tetragonal Cu₂HgS₄Ti (I4̄2m), under uniaxial strain of +2.25% in the [100] direction; LDA (remark: doubtful: the gap is so narrow that the bands may be inverted); hole mass (harmonic mean over directions) 0.726 m_e